Simulation summary

[DFT (r2SCAN)] La2CuSbS5 (space group Ima2): formation energy = -1.54 eV/atom
[DFT (r2SCAN)] Yb3Ag11 (space group Amm2, no. 38): formation energy = -0.19 eV/atom
[r²SCAN+U+rVV10] Cs3Co2Cl9 (space group P-3m1): formation energy = -1.43 eV/atom
[r²SCAN+rVV10] CsRuCl6 (space group R-3m, no. 166): formation energy = -1.18 eV/atom